DFT (r2SCAN) gives trigonal ZnIrMgSi [P$\bar{3}$m1] a mean Bader charge (Mg) of 1.58 e, a mean Bader charge (Ir) of -2.83 e, a mean Bader charge (Zn) of 0.43 e and a mean Bader charge (Si) of 0.82 e. DFT (r2SCAN) gives SrAg6P2 [P4/mmm] a mean Bader charge (Sr) of 1.43 e, a mean Bader charge (Ag) of 0.01 e and a mean Bader charge (P) of -0.74 e. DFT (r2SCAN) predicts that U2CuSb4 [P-4m2] has a mean Bader charge (U) of 1.51 e, a mean Bader charge (Cu) of -0.32 e and a mean Bader charge (Sb) of -0.67 e. DFT (r2SCAN) predicts that MnAu4 [Immm] has a mean Bader charge (Mn) of 1.07 e and a mean Bader charge (Au) of -0.27 e. DFT (r2SCAN) gives SrPdSn4 [Cmcm] a mean Bader charge (Sr) of 1.37 e, a mean Bader charge (Pd) of -0.86 e and a mean Bader charge (Sn) of -0.13 e. DFT (r2SCAN) gives MnPtCu2 [P4/mmm] a mean Bader charge (Mn) of 0.90 e, a mean Bader charge (Pt) of -0.99 e and a mean Bader charge (Cu) of 0.05 e. DFT (r2SCAN) gives Heusler AlNbCo$_{2}$ a mean Bader charge (Co) of -1.32 e, a mean Bader charge (Nb) of 1.05 e and a mean Bader charge (Al) of 1.59 e. r²SCAN+U+rVV10 predicts that AlCrO2Cl2 [Pmm2] has a mean Bader charge (Al) of 2.56 e, a mean Bader charge (Cr) of 1.79 e, a mean Bader charge (O) of -1.47 e and a mean Bader charge (Cl) of -0.70 e. r²SCAN+rVV10 predicts that LaAg2Cl5 [C2/c] has a mean Bader charge (Ag) of 0.62 e, a mean Bader charge (La) of 2.12 e and a mean Bader charge (Cl) of -0.67 e. r²SCAN+U gives monoclinic InMnF$_{5}$ [C2/c] a mean Bader charge (Mn) of 1.69 e, a mean Bader charge (In) of 2.22 e and a mean Bader charge (F) of -0.78 e. DFT (r2SCAN) predicts that Lu2Mn12P7 [P-6] has a mean Bader charge (Lu) of 1.66 e, a mean Bader charge (Mn) of 0.57 e and a mean Bader charge (P) of -1.45 e. DFT (r2SCAN) gives monoclinic W$_{2}$Y$_{2}$C$_{3}$ [C2/m] a mean Bader charge (Y) of 1.73 e, a mean Bader charge (W) of 0.98 e and a mean Bader charge (C) of -1.81 e. r²SCAN+U predicts that tetragonal CoYLiF$_{6}$ [P4$_{2}$nm] has a mean Bader charge (Li) of 0.93 e, a mean Bader charge (Y) of 2.40 e, a mean Bader charge (Co) of 1.55 e and a mean Bader charge (F) of -0.81 e. r²SCAN+rVV10 predicts that monoclinic PuHgBaTe$_{3}$ [P2$_{1}$/m] has a mean Bader charge (Ba) of 1.39 e, a mean Bader charge (Hg) of -0.08 e, a mean Bader charge (Pu) of 1.58 e and a mean Bader charge (Te) of -0.96 e. r²SCAN+rVV10 predicts that monoclinic C$_{2}$H$_{11}$N$_{2}$O$_{4}$P [P2$_{1}$/c] has a mean Bader charge (C) of 0.32 e, a mean Bader charge (H) of 0.37 e, a mean Bader charge (P) of 3.86 e, a mean Bader charge (O) of -1.53 e and a mean Bader charge (N) of -1.21 e. r²SCAN+rVV10 gives orthorhombic Lu$_{2}$PoS$_{2}$ [Immm] a mean Bader charge (Lu) of 1.92 e, a mean Bader charge (Po) of -1.15 e and a mean Bader charge (S) of -1.34 e. r²SCAN+rVV10 predicts that tetragonal Pd$_{3}$Rb$_{4}$Br$_{10}$ [I4/mmm] has a mean Bader charge (Rb) of 0.86 e, a mean Bader charge (Pd) of 0.55 e and a mean Bader charge (Br) of -0.51 e. DFT (r2SCAN) predicts that monoclinic Sc$_{3}$PTe$_{2}$ [C2/c] has a mean Bader charge (Sc) of 1.58 e, a mean Bader charge (P) of -2.02 e and a mean Bader charge (Te) of -1.37 e. DFT (r2SCAN) gives orthorhombic Pt$_{5}$RuZr$_{2}$ [Pbam] a mean Bader charge (Zr) of 1.89 e, a mean Bader charge (Ru) of -0.22 e and a mean Bader charge (Pt) of -0.71 e. DFT (r2SCAN) predicts that VMnRu2 [Fm-3m] has a mean Bader charge (V) of 1.16 e, a mean Bader charge (Mn) of 0.67 e and a mean Bader charge (Ru) of -0.92 e. DFT (r2SCAN) predicts that orthorhombic AuTaZr$_{2}$ [Pmmm] has a mean Bader charge (Zr) of 1.15 e, a mean Bader charge (Ta) of -0.81 e and a mean Bader charge (Au) of -1.49 e. r²SCAN+rVV10 predicts that La6As5Se [C2/m] has a mean Bader charge (La) of 1.66 e, a mean Bader charge (As) of -1.72 e and a mean Bader charge (Se) of -1.39 e. DFT (r2SCAN) gives Mg4HfPd5 [P4/mmm] a mean Bader charge (Mg) of 1.58 e, a mean Bader charge (Hf) of 1.69 e and a mean Bader charge (Pd) of -1.60 e. DFT (r2SCAN) gives tetragonal Pd$_{12}$MnSb$_{3}$ [P4/mmm] a mean Bader charge (Mn) of 0.94 e, a mean Bader charge (Pd) of -0.24 e and a mean Bader charge (Sb) of 0.66 e. DFT (r2SCAN) gives orthorhombic CuPd$_{4}$La [Cmmm] a mean Bader charge (La) of 1.68 e, a mean Bader charge (Pd) of -0.44 e and a mean Bader charge (Cu) of 0.07 e. r²SCAN+rVV10 gives Ac4Ir2S [R-3m] a mean Bader charge (Ac) of 1.42 e, a mean Bader charge (Ir) of -2.10 e and a mean Bader charge (S) of -1.47 e. DFT (r2SCAN) predicts that monoclinic Rb$_{3}$InSi$_{5}$O$_{14}$H$_{2}$ [Cc] has a mean Bader charge (Rb) of 0.89 e, a mean Bader charge (In) of 2.08 e, a mean Bader charge (H) of 0.61 e, a mean Bader charge (Si) of 3.33 e and a mean Bader charge (O) of -1.62 e. DFT (r2SCAN) gives cubic BiAg$_{4}$Sr [F$\bar{4}$3m] a mean Bader charge (Sr) of 1.39 e, a mean Bader charge (Ag) of -0.25 e and a mean Bader charge (Bi) of -0.38 e. DFT (r2SCAN) predicts that tetragonal AgY$_{5}$ [P4/mmm] has a mean Bader charge (Ag) of -1.75 e. DFT (r2SCAN) predicts that rhombohedral InAu$_{8}$Ca$_{3}$ [R3m] has a mean Bader charge (Ca) of 1.44 e, a mean Bader charge (Au) of -0.57 e and a mean Bader charge (In) of 0.25 e. DFT (r2SCAN) predicts that Mg3Zn5 [Cmmm] has a mean Bader charge (Mg) of 1.54 e and a mean Bader charge (Zn) of -0.92 e. DFT (r2SCAN) predicts that tetragonal GaIr$_{5}$Fe$_{4}$ [P4/mmm] has a mean Bader charge (Fe) of 0.85 e, a mean Bader charge (Ir) of -0.85 e and a mean Bader charge (Ga) of 0.88 e.